First-principles data

CrSb$_{2}$S$_{4}$Br (C2/m)
functional: r2SCAN+rVV10
hole density of states mass: 0.91 m_e
effective density of valence states at 300 K: 2.2e+19 per cm³
distance to the next valence band of its spin: 0.20 eV

MgPd$_{5}$Te (P4/mmm)
functional: DFT (r2SCAN)
remark: metallic, and in good metals electrons carry most of the heat
electronic thermal conductivity by Wiedemann Franz at 300 K: 34 W/(m K)
bulk over shear modulus: 2.72
longitudinal sound speed: 4.59 km/s
transverse sound speed: 2.28 km/s
mean sound speed: 2.56 km/s
Debye temperature: 296 K
minimum lattice thermal conductivity: 0.77 W/(m K)

KLaS2 (R-3m), self-trapped hole
functional: r2SCAN+rVV10
trapping energy: 0.17 eV
level above valence band: 0.64 eV
distortion energy: 0.47 eV
hopping barrier: 0.05 eV

HoPtIn (P$\bar{6}$2m)
functional: DFT (r2SCAN)
nearest neighbours (Pt–In): 2.76 Å
nearest neighbours (Ho–Pt): 3.00 Å

LaCu$_{3}$Zn (I4mm)
functional: DFT (r2SCAN)
electrons per atom (filled shells, Zn 3d): 10
band centre from the Fermi level (filled shells, Zn 3d): -7.45 eV

Ni$_{2}$CuIn (I4/mmm)
functional: DFT (r2SCAN)
elastic constant (C11): 220 GPa
elastic constant (C12): 117 GPa
elastic constant (C13): 147 GPa
elastic constant (C33): 194 GPa
elastic constant (C44): 93.5 GPa
elastic constant (C66): 71.9 GPa

BeSnAsP (I212121), Sb on Sn's site
functional: hybrid DFT (HSE06)
transition level above valence band (+1/0): 1.08 eV
transition level below conduction band (+1/0): 0.30 eV
transition level above valence band (0/-1): 1.35 eV
transition level below conduction band (0/-1): 0.03 eV

MnIr (Cmmm)
functional: MACE-MPA-0 (machine-learned potential)
remark: not the ground state
lowest optical phonon at the zone centre (negative if imaginary): 49.91 cm⁻¹

VWB$_{3}$ (Cmcm)
functional: DFT (r2SCAN)
reflectance (450 nm): 48 %
reflectance (550 nm): 58 %
reflectance (633 nm): 63 %
reflectance (650 nm): 63 %

IrAlF$_{6}$ (R$\bar{3}$)
functional: PET-MAD-S 1.6 (machine-learned potential)
elastic constant C44: 75.12 GPa
Poisson's ratio (Hill average): 0.169
longitudinal speed of sound in a polycrystal: 4.235 km/s
transverse speed of sound in a polycrystal: 2.673 km/s
elastic Debye temperature: 390.6 K

AuZnAs (P$\bar{4}$2m)
functional: SCAN+rVV10
calculated band gap: 0.00 eV

Ba$_{3}$Zn$_{2}$Bi$_{2}$Sb$_{2}$ (C2/m)
functional: r2SCAN+rVV10
states at the Fermi level: 0.16 per eV per atom

C15H22AlNO (P-1)
functional: r2SCAN+rVV10
energy above hull: 244 meV/atom
cohesive energy: 4.57 eV/atom
density: 1.22 g/cm³

InHCl (I4/mmm), pressure: 2 GPa
functional: DFT-PBEsol
lowest optical phonon at the zone centre (negative if imaginary): 35.77 cm⁻¹

ScRhAs (P-62m)
functional: DFT (r2SCAN)
interband ε2 (3 eV): 17
interband ε2 (5 eV): 8.5

NdAuPb (P63/mmc)
functional: DFT (r2SCAN)
states at the Fermi level per eV per atom of its element (Nd 5d): 0.66
states at the Fermi level per eV per atom of its element (Au 5d): 0.082
states at the Fermi level per eV per atom of its element (Pb 6s): 0.017
states at the Fermi level per eV per atom of its element (Pb 6p): 0.19

Y$_{2}$ScHfAs$_{4}$ (P2/m)
functional: DFT (r2SCAN)
absorption of a small sphere in water (400 to 700 nm): 12 μm²/μm³
absorption of a small sphere in water (700 to 1350 nm): 8.1 μm²/μm³

KIBr$_{2}$ (P6$_{3}$/mmc)
functional: WC
remark: without LO-TO splitting
top optical phonon: 209 cm-1

La$_{6}$Zn$_{5}$Al (Cmmm)
functional: DFT (r2SCAN)
states at the Fermi level: 1.00 per eV per atom

BiMgAtO$_{6}$ (P312)
functional: DFT (r2SCAN)
volume: 13.7 Å³/atom

MgSc2SnO6 (R3)
functional: hybrid DFT (HSE06)
calculated smallest direct gap: 5.576 eV

CuMg$_{30}$AlO$_{32}$ (P4/mmm)
functional: DFT (r2SCAN)
quadrupole coupling size (Al): 11.2 MHz
highest NQR line (Al): 3.35 MHz

IrRhNi$_{2}$Al$_{4}$ (R$\bar{3}$m)
functional: HISS+SOC
density of states within about 0.2 eV of the Fermi level: 0.422 states/eV per atom

Sc4SbTe4 (C2/m), -2% uniaxial strain along [001]
functional: hybrid DFT (HSE06)
density of states within about 0.2 eV of the Fermi level: 0.254 states/eV per atom
energy relative to the unstrained cell: 2.200 meV/atom
uniaxial stress, positive in tension: -1.296 GPa

gibbsite Al(OH)$_{3}$
functional: r2SCAN+rVV10
hole mass (at 13° from the normal to the bc plane): 11 m_e
hole mass (along b): 12 m_e
hole mass (at 13° from c): 14 m_e

C$_{13}$H$_{15}$N$_{3}$O$_{2}$S (P$\bar{1}$)
functional: r2SCAN+rVV10
electrons per atom (filled shells, C 2p): 2.9
band centre from the valence band top (filled shells, C 2p): -4.45 eV
electrons per atom (filled shells, H 1s): 0.7
band centre from the valence band top (filled shells, H 1s): -5.04 eV
electrons per atom (filled shells, O 2p): 4.8
band centre from the valence band top (filled shells, O 2p): -3.11 eV

ScZrRuRh (F$\bar{4}$3m)
functional: DFT (r2SCAN)
reflectance (450 nm): 40 %
reflectance (550 nm): 46 %
reflectance (633 nm): 49 %
reflectance (650 nm): 50 %

Ag$_{2}$CuAlTe$_{4}$ (I$\bar{4}$)
functional: r2SCAN+rVV10
nearest neighbours (Cu–Te): 2.53 Å
nearest neighbours (Al–Te): 2.62 Å
nearest neighbours (Ag–Te): 2.73 Å

α-HIO$_{3}$, (001) facet, outermost layer O, subsurface I, from the bulk band edges
functional: r2SCAN+rVV10
surface electron affinity: 4.38 eV

Sc$_{4}$BiSe$_{3}$ (Pmmm), -1.2% uniaxial strain parallel to [010]
functional: PBEsol+SOC
density of states within about 0.2 eV of the Fermi level: 0.579 states/eV per atom

PdB$_{2}$O$_{4}$ (I$\bar{4}$2d), Pd monovacancy, site 4a: 0 0 0
functional: r2SCAN with HSE06 band edges
remark: further charges may be stable
zero phonon line (electron capture at charge -1): 1.67 eV
relaxation energy (electron capture at charge -1): 0.32 eV
mean phonon energy (electron capture at charge -1): 113 meV
lower bound on the Huang Rhys factor (electron capture at charge -1): 2.8
classical barrier to nonradiative capture (electron capture at charge -1): 1.43 eV
emission peak if radiative (electron capture at charge -1): 1.35 eV

NaScS$_{2}$ (R3m)
functional: DFT (r2SCAN)
hole mass (harmonic mean over directions): 0.536 m_e